Simulation summary

- Ag2FeGeSe4 (Pmn21): DFT (r2SCAN) isochoric heat capacity (50 K) 84.0 J/(mol K), isochoric heat capacity (100 K) 142.4 J/(mol K), isochoric heat capacity (200 K) 180.8 J/(mol K), isochoric heat capacity (298 K) 190.4 J/(mol K), isochoric heat capacity (600 K) 197.6 J/(mol K), isochoric heat capacity (1000 K) 198.4 J/(mol K)
- SrPdAs (P63/mmc): DFT (r2SCAN) isochoric heat capacity (50 K) 34.8 J/(mol K), isochoric heat capacity (100 K) 57.9 J/(mol K), isochoric heat capacity (200 K) 69.6 J/(mol K), isochoric heat capacity (298 K) 72.3 J/(mol K), isochoric heat capacity (600 K) 74.1 J/(mol K), isochoric heat capacity (1000 K) 74.7 J/(mol K)
- GdWO4Cl (C2/m, No. 12): DFT (r2SCAN) isochoric heat capacity (50 K) 38.5 J/(mol K), isochoric heat capacity (100 K) 80.5 J/(mol K), isochoric heat capacity (200 K) 120.4 J/(mol K), isochoric heat capacity (298 K) 138.6 J/(mol K), isochoric heat capacity (600 K) 161.0 J/(mol K), isochoric heat capacity (1000 K) 169.4 J/(mol K)
- AgPtIrO6 (P-31c, No. 163): DFT (r2SCAN) isochoric heat capacity (50 K) 32.4 J/(mol K), isochoric heat capacity (100 K) 72.0 J/(mol K), isochoric heat capacity (200 K) 133.2 J/(mol K), isochoric heat capacity (298 K) 170.1 J/(mol K), isochoric heat capacity (600 K) 207.9 J/(mol K), isochoric heat capacity (1000 K) 217.8 J/(mol K)
- Y3CuSiS7 (P6_3, No. 173): DFT (r2SCAN) isochoric heat capacity (50 K) 60 J/(mol K), isochoric heat capacity (100 K) 150 J/(mol K), isochoric heat capacity (200 K) 235 J/(mol K), isochoric heat capacity (298 K) 266 J/(mol K), isochoric heat capacity (600 K) 290 J/(mol K), isochoric heat capacity (1000 K) 296 J/(mol K)
- YMgAlS4 (Imma, No. 74): DFT (r2SCAN) isochoric heat capacity (50 K) 28.7 J/(mol K), isochoric heat capacity (100 K) 81.9 J/(mol K), isochoric heat capacity (200 K) 137.2 J/(mol K), isochoric heat capacity (298 K) 155.4 J/(mol K), isochoric heat capacity (600 K) 169.4 J/(mol K), isochoric heat capacity (1000 K) 172.9 J/(mol K)
- Ti3GeO8 (C222): DFT (r2SCAN) isochoric heat capacity (50 K) 18 J/(mol K), isochoric heat capacity (100 K) 71 J/(mol K), isochoric heat capacity (200 K) 163 J/(mol K), isochoric heat capacity (298 K) 216 J/(mol K), isochoric heat capacity (600 K) 272 J/(mol K), isochoric heat capacity (1000 K) 289 J/(mol K)
- Ag2HgSnSe4 (Pmn21): r2SCAN+rVV10 isochoric heat capacity (50 K) 98.4 J/(mol K), isochoric heat capacity (100 K) 153.6 J/(mol K), isochoric heat capacity (200 K) 185.6 J/(mol K), isochoric heat capacity (298 K) 192.8 J/(mol K), isochoric heat capacity (600 K) 197.6 J/(mol K), isochoric heat capacity (1000 K) 199.2 J/(mol K)
- SrCu2Ge2 (I4/mmm, No. 139): DFT (r2SCAN) isochoric heat capacity (50 K) 43.5 J/(mol K), isochoric heat capacity (100 K) 89.0 J/(mol K), isochoric heat capacity (200 K) 114.0 J/(mol K), isochoric heat capacity (298 K) 119.5 J/(mol K), isochoric heat capacity (600 K) 123.5 J/(mol K), isochoric heat capacity (1000 K) 124.0 J/(mol K)
- AgScP2Se6 (P-31c, No. 163): r2SCAN+rVV10 isochoric heat capacity (50 K) 93 J/(mol K), isochoric heat capacity (100 K) 157 J/(mol K), isochoric heat capacity (200 K) 208 J/(mol K), isochoric heat capacity (298 K) 228 J/(mol K), isochoric heat capacity (600 K) 243 J/(mol K), isochoric heat capacity (1000 K) 247 J/(mol K)
- Fe2(HPO3)3 (P6_3/m, No. 176): r2SCAN+U isochoric heat capacity (50 K) 41 J/(mol K), isochoric heat capacity (100 K) 102 J/(mol K), isochoric heat capacity (200 K) 190 J/(mol K), isochoric heat capacity (298 K) 246 J/(mol K), isochoric heat capacity (600 K) 338 J/(mol K), isochoric heat capacity (1000 K) 382 J/(mol K)
- K6CuSi2O8 (P-1, No. 2): DFT (r2SCAN) isochoric heat capacity (50 K) 87 J/(mol K), isochoric heat capacity (100 K) 189 J/(mol K), isochoric heat capacity (200 K) 286 J/(mol K), isochoric heat capacity (298 K) 333 J/(mol K), isochoric heat capacity (600 K) 393 J/(mol K), isochoric heat capacity (1000 K) 411 J/(mol K)
- FeTaO4 (Pbcn): r2SCAN+U isochoric heat capacity (50 K) 13.8 J/(mol K), isochoric heat capacity (100 K) 42.6 J/(mol K), isochoric heat capacity (200 K) 88.2 J/(mol K), isochoric heat capacity (298 K) 112.8 J/(mol K), isochoric heat capacity (600 K) 138.0 J/(mol K), isochoric heat capacity (1000 K) 145.2 J/(mol K)
- Cd3PCl3 (P-3m1, No. 164): r2SCAN+rVV10 isochoric heat capacity (50 K) 74.2 J/(mol K), isochoric heat capacity (100 K) 121.1 J/(mol K), isochoric heat capacity (200 K) 154.7 J/(mol K), isochoric heat capacity (298 K) 164.5 J/(mol K), isochoric heat capacity (600 K) 172.2 J/(mol K), isochoric heat capacity (1000 K) 173.6 J/(mol K)
- BaFe2Al9 (P6/mmm, No. 191): DFT (r2SCAN) isochoric heat capacity (50 K) 46 J/(mol K), isochoric heat capacity (100 K) 138 J/(mol K), isochoric heat capacity (200 K) 234 J/(mol K), isochoric heat capacity (298 K) 266 J/(mol K), isochoric heat capacity (600 K) 290 J/(mol K), isochoric heat capacity (1000 K) 296 J/(mol K)
- ScNbCo2Bi2 (Pmn21): DFT (r2SCAN) isochoric heat capacity (50 K) 39.0 J/(mol K), isochoric heat capacity (100 K) 91.2 J/(mol K), isochoric heat capacity (200 K) 130.2 J/(mol K), isochoric heat capacity (298 K) 140.4 J/(mol K), isochoric heat capacity (600 K) 147.0 J/(mol K), isochoric heat capacity (1000 K) 148.8 J/(mol K)
- BaRuOF4 (Pbcm, No. 57): DFT (r2SCAN) isochoric heat capacity (50 K) 35.7 J/(mol K), isochoric heat capacity (100 K) 77.0 J/(mol K), isochoric heat capacity (200 K) 124.6 J/(mol K), isochoric heat capacity (298 K) 146.3 J/(mol K), isochoric heat capacity (600 K) 165.9 J/(mol K), isochoric heat capacity (1000 K) 171.5 J/(mol K)
- YGe (Pnma, No. 62): DFT (r2SCAN) isochoric heat capacity (50 K) 14.8 J/(mol K), isochoric heat capacity (100 K) 34.4 J/(mol K), isochoric heat capacity (200 K) 45.2 J/(mol K), isochoric heat capacity (298 K) 47.6 J/(mol K), isochoric heat capacity (600 K) 49.4 J/(mol K), isochoric heat capacity (1000 K) 49.6 J/(mol K)
- YAgSe2 (P212121): DFT (r2SCAN) isochoric heat capacity (50 K) 45.6 J/(mol K), isochoric heat capacity (100 K) 77.2 J/(mol K), isochoric heat capacity (200 K) 93.2 J/(mol K), isochoric heat capacity (298 K) 96.8 J/(mol K), isochoric heat capacity (600 K) 98.8 J/(mol K), isochoric heat capacity (1000 K) 99.6 J/(mol K)
- CuScSe2 (C2/m, No. 12): DFT (r2SCAN) isochoric heat capacity (50 K) 32.0 J/(mol K), isochoric heat capacity (100 K) 67.2 J/(mol K), isochoric heat capacity (200 K) 89.2 J/(mol K), isochoric heat capacity (298 K) 94.8 J/(mol K), isochoric heat capacity (600 K) 98.4 J/(mol K), isochoric heat capacity (1000 K) 99.2 J/(mol K)
- Ba2Cu7(AsO4)6 (P-1, No. 2): DFT (r2SCAN) isochoric heat capacity (50 K) 144 J/(mol K), isochoric heat capacity (100 K) 343 J/(mol K), isochoric heat capacity (200 K) 589 J/(mol K), isochoric heat capacity (298 K) 729 J/(mol K), isochoric heat capacity (600 K) 889 J/(mol K), isochoric heat capacity (1000 K) 940 J/(mol K)
- SrCaZnN2 (I4mm, No. 107): DFT (r2SCAN) isochoric heat capacity (50 K) 23.5 J/(mol K), isochoric heat capacity (100 K) 59.5 J/(mol K), isochoric heat capacity (200 K) 92.5 J/(mol K), isochoric heat capacity (298 K) 106.0 J/(mol K), isochoric heat capacity (600 K) 119.0 J/(mol K), isochoric heat capacity (1000 K) 122.5 J/(mol K)
- Rb2Pb3I8 (C2/m, No. 12): r2SCAN+rVV10 isochoric heat capacity (50 K) 246 J/(mol K), isochoric heat capacity (100 K) 300 J/(mol K), isochoric heat capacity (200 K) 318 J/(mol K), isochoric heat capacity (298 K) 321 J/(mol K), isochoric heat capacity (600 K) 324 J/(mol K), isochoric heat capacity (1000 K) 324 J/(mol K)
- La2SeSF2 (P4mm, No. 99): DFT (r2SCAN) isochoric heat capacity (50 K) 37.2 J/(mol K), isochoric heat capacity (100 K) 89.4 J/(mol K), isochoric heat capacity (200 K) 129.0 J/(mol K), isochoric heat capacity (298 K) 139.8 J/(mol K), isochoric heat capacity (600 K) 147.0 J/(mol K), isochoric heat capacity (1000 K) 148.8 J/(mol K)
- Ge4Te3Se (R3m, No. 160): r2SCAN+rVV10 isochoric heat capacity (50 K) 100.0 J/(mol K), isochoric heat capacity (100 K) 161.6 J/(mol K), isochoric heat capacity (200 K) 188.8 J/(mol K), isochoric heat capacity (298 K) 194.4 J/(mol K), isochoric heat capacity (600 K) 198.4 J/(mol K), isochoric heat capacity (1000 K) 199.2 J/(mol K)
- half-Heusler LuNiSb (F-43m): DFT (r2SCAN) isochoric heat capacity (50 K) 24.0 J/(mol K), isochoric heat capacity (100 K) 52.5 J/(mol K), isochoric heat capacity (200 K) 68.1 J/(mol K), isochoric heat capacity (298 K) 71.7 J/(mol K), isochoric heat capacity (600 K) 74.1 J/(mol K), isochoric heat capacity (1000 K) 74.4 J/(mol K)
- LaAg2O4 (C2/c, No. 15): DFT (r2SCAN) isochoric heat capacity (50 K) 30.1 J/(mol K), isochoric heat capacity (100 K) 70.7 J/(mol K), isochoric heat capacity (200 K) 121.8 J/(mol K), isochoric heat capacity (298 K) 145.6 J/(mol K), isochoric heat capacity (600 K) 165.9 J/(mol K), isochoric heat capacity (1000 K) 171.5 J/(mol K)
- MnP-type PdGe (Pnma): DFT (r2SCAN) isochoric heat capacity (50 K) 16.4 J/(mol K), isochoric heat capacity (100 K) 34.6 J/(mol K), isochoric heat capacity (200 K) 45.2 J/(mol K), isochoric heat capacity (298 K) 47.6 J/(mol K), isochoric heat capacity (600 K) 49.4 J/(mol K), isochoric heat capacity (1000 K) 49.6 J/(mol K)
- Dy(OH)2Cl (P2_1/m, No. 11): r2SCAN+rVV10 isochoric heat capacity (50 K) 18.6 J/(mol K), isochoric heat capacity (100 K) 44.4 J/(mol K), isochoric heat capacity (200 K) 79.8 J/(mol K), isochoric heat capacity (298 K) 99.6 J/(mol K), isochoric heat capacity (600 K) 122.4 J/(mol K), isochoric heat capacity (1000 K) 130.8 J/(mol K)
- CuGaCl4 (P-42c): DFT (r2SCAN) isochoric heat capacity (50 K) 58.8 J/(mol K), isochoric heat capacity (100 K) 96.0 J/(mol K), isochoric heat capacity (200 K) 128.4 J/(mol K), isochoric heat capacity (298 K) 138.6 J/(mol K), isochoric heat capacity (600 K) 147.0 J/(mol K), isochoric heat capacity (1000 K) 148.8 J/(mol K)
- Hf2N2Se (P-3m1, No. 164): DFT (r2SCAN) isochoric heat capacity (50 K) 24.0 J/(mol K), isochoric heat capacity (100 K) 54.5 J/(mol K), isochoric heat capacity (200 K) 83.5 J/(mol K), isochoric heat capacity (298 K) 100.0 J/(mol K), isochoric heat capacity (600 K) 117.0 J/(mol K), isochoric heat capacity (1000 K) 121.5 J/(mol K)
- CaMg6ZnO8 (P4/mmm): DFT (r2SCAN) isochoric heat capacity (50 K) 16 J/(mol K), isochoric heat capacity (100 K) 96 J/(mol K), isochoric heat capacity (200 K) 242 J/(mol K), isochoric heat capacity (298 K) 310 J/(mol K), isochoric heat capacity (600 K) 373 J/(mol K), isochoric heat capacity (1000 K) 389 J/(mol K)